At the PBEsol level, monoclinic ZrO2 in P21/c shows a unit cell volume (Z = 4) of 139.8 Å³.

At the r²SCAN level, HgPbP2 in I-42d shows a cell volume V of 432.3 Å³, a number of atoms in the cell of 16 and a volume per atom of 27.02 Å³.

At the r2SCAN+rVV10 level, Ca3SnTe4 in R-3m shows a volume of the unit cell (hexagonal axes) of 771.4 Å³ and a number of formula units Z of 3.

According to MACE-MPA-0+D3(BJ) (machine-learned potential), cubic AlLaO3 in Pm-3m has a unit-cell volume of 54.40 Å³, a number of atoms in the cell of 5 and a volume per atom of 10.88 Å³.